Computed values

G0W0@HSE06 with spin-orbit coupling run on hexagonal Ge2Sb2Te5 finished: inversion energy by G0W0 (negative if inverted) = -0.64 eV, margin of the class by G0W0 = 0.64 eV, lasting inversion energy by G0W0 = 0.00 eV